substitutional Fe on the Al, Ga or In site at the In0.5Al0.5As/In0.5Ga0.5As(001) heterointerface, at a coverage of 1.44 × 10¹⁴ atoms cm⁻²
functional: HSE06
energy relative to the main interface site (in place of Ga, in the interior of In0.5Ga0.5As): -0.01 eV
energy relative to the main interface site (in place of Ga, in the fourth atomic layer of In0.5Ga0.5As): 0.00 eV
energy relative to the main interface site (in place of Ga, in the second atomic layer of In0.5Ga0.5As): 0.00 eV
energy relative to the main interface site (in place of Al, in the interior of In0.5Al0.5As): 0.05 eV

AgCd2InSe4 (silver cadmium indium selenide) (I-42m, tetragonal), Cd_{In} defect, at the allowed chemical potentials that minimize its formation energy
functional: r2SCAN+rVV10 with HSE06 band edges
formation energy with Fermi level in mid gap: 0.60 eV

Cs2PbCd2Te4 (C2/m)
functional: r2SCAN+rVV10
mean Bader basin volume (Cs): 40.2 Å³
mean Bader basin volume (Pb): 27.3 Å³
mean Bader basin volume (Cd): 22.9 Å³
mean Bader basin volume (Te): 47.0 Å³

HfSiO4 (I41/amd), O vacancy
functional: HSE06
zero phonon line (electron capture at charge +1): 4.16 eV
relaxation energy (electron capture at charge +1): 1.43 eV
mean phonon energy (electron capture at charge +1): 70 meV
lower bound on the Huang Rhys factor (electron capture at charge +1): 20.4
classical barrier to nonradiative capture (electron capture at charge +1): 1.30 eV
emission peak if radiative (electron capture at charge +1): 2.73 eV

CSe2 (C2/m, monoclinic), non-spin-polarized
functional: r2SCAN+rVV10
volume: 22 Å³ per atom

BaV2O6·H2O (P212121, orthorhombic)
functional: r2SCAN
lattice constant a: 7.412 Å
lattice constant b: 9.024 Å
lattice constant c: 9.834 Å

AlWO4 (aluminum tungsten oxide) (C2/m, monoclinic)
functional: r2SCAN with spin–orbit coupling
valence spin splitting: 0.00 meV
valence spin splitting coefficient α: 0.00 eV Å
conduction spin splitting: 0.00 meV
conduction spin splitting coefficient α: 0.00 eV Å

ordered Ta0.1875Nb0.8125 (Amm2, orthorhombic)
functional: r2SCAN
states at the Fermi level per eV per atom of its element (Ta 5d): 1.17
states at the Fermi level per eV per atom of its element (Nb 4d): 1.15